DFT results

formula  symmetry  method  remark  result
RePO3Cl6  P2_1/c  r²SCAN+rVV10  -  field gradient Vzz (Re) -35.8 ×10²¹ V/m²; field gradient's asymmetry (Re) 0.07; quadrupole coupling size (Re) 1679 MHz; highest NQR line (Re) 503 MHz; field gradient Vzz (P) -5.60 ×10²¹ V/m²; field gradient's asymmetry (P) 0.05
Ni3Pt4B2  C2/m  r2SCAN meta-GGA  -  energy of formation -0.13 eV per atom
NaAgPuBr5  C2/c  r²SCAN+U  -  energy above hull 42 meV/atom; density 4.72 g/cm³
NiRh2Zn  I-4m2  r2SCAN meta-GGA  metallic, and in good metals electrons carry most of the heat  bulk over shear modulus 2.67; longitudinal sound speed 5.57 km/s; transverse sound speed 2.78 km/s; mean sound speed 3.12 km/s; Debye temperature 398 K; minimum lattice thermal conductivity 1.1 W/(m K)